- Nb4Mo2AlBi in Pmmm: r2SCAN unit cell volume (Z = 1) 140.8 Å³
- HfTi$_{2}$VO$_{8}$ in P$\bar{4}$m2: PBEsol unit cell volume 140.8 Å³, number of atoms in the cell 12
- ordered In$_{0.5}$Sc$_{1.5}$NAs in P3m1: HSE06 cell volume V (8 atoms) 163.8 Å³, volume per atom 20.48 Å³
- Ti2NbC2N in I4mm: r2SCAN+rVV10 unit cell volume (Z = 2) 123.5 Å³
- Na$_{2}$Co$_{3}$F$_{8}$ in R$\bar{3}$m: rev-vdW-DF2 conventional cell volume (hexagonal axes) 509.2 Å³, number of formula units Z 3, volume per atom 13.06 Å³
- Li2MgZnN2 in R3m: PBEsol volume of the unit cell (hexagonal axes) 177.4 Å³, number of formula units Z 3
- Ta$_{3}$Si in P4$_{2}$/n: PBEsol cell volume V (Z = 8) 529.0 Å³
- InGaAlP$_{3}$ in P3m1: PBEsol unit cell volume (Z = 1) 131.3 Å³
- VCrP$_{8}$ in C2: PET-OMat-S (machine-learned potential) conventional cell volume (20 atoms) 307.4 Å³
- CaAg$_{2}$GeS$_{4}$ in I222: PET-OMAD-S (machine-learned potential) conventional cell volume 335.4 Å³, number of atoms in the cell 16
- WCuRu$_{3}$ in Cm: PET-OMat-S (machine-learned potential) unit cell volume (10 atoms) 139.4 Å³, volume per atom 13.94 Å³
- Mg2B in P-3m1: r2SCAN cell volume V 94.55 Å³, number of atoms in the cell 6
- TaCo2Ni in P4/mmm: r2SCAN-L unit cell volume (Z = 1) 48.00 Å³
- Al$_{3}$O$_{4}$(OH) in Cc: r2SCAN volume of the unit cell 292.7 Å³, number of formula units Z 4
- SrAl$_{2}$Si$_{2}$ in P$\bar{3}$m1: PBEsol volume of the conventional unit cell 110.8 Å³, number of formula units Z 1
- Y$_{3}$ScPt$_{4}$Ag$_{4}$ in Cm: r2SCAN unit cell volume 475.6 Å³, number of atoms in the cell 24, volume per atom 19.82 Å³
- Pr4Sc5Rh7O24 in P-1: r2SCAN unit cell volume (Z = 2) 915.2 Å³
- γ-nitrogen (N): HSE06+D3 (remark: doubtful: two programs disagree under rev-vdW-DF2) unit cell volume (4 atoms) 84.07 Å³
- GeWO5 in I4mm: PBE unit cell volume (Z = 2) 230.0 Å³
- LiCl in P6$_{3}$/mmc: PET-OMat-S (machine-learned potential) volume of the conventional unit cell 80.05 Å³, number of formula units Z 2
- rock-salt ThN: PBEsol cell volume 134.6 Å³, number of atoms in the cell 8
- AlLa$_{2}$ in P4/mmm: HSE06 unit-cell volume 188.1 Å³, number of atoms in the cell 6, volume per atom 31.34 Å³
- NaInSnF6 in P312: LDA+U (remark: doubtful: it relaxed to a cell whose proportions differ from the given one's by over 8%) cell volume V 145.6 Å³, number of atoms in the cell 9, volume per atom 16.17 Å³
- LuTa$_{2}$Ge$_{2}$ in I4/mmm: MACE-MPA-0 (machine-learned potential) cell volume V 190.5 Å³, number of formula units Z 2, volume per atom 19.05 Å³